trigonal Pt₇IrO₁₅F (P3₁, #144) | B3LYP | calculated band-gap energy 0.85 eV
K3Sb (P63/mmc) | HSE06+D3 | calculated band-gap energy 1.10 eV; vs expt.: band gap = 1.1 eV (hexagonal, Na3As type, n-type)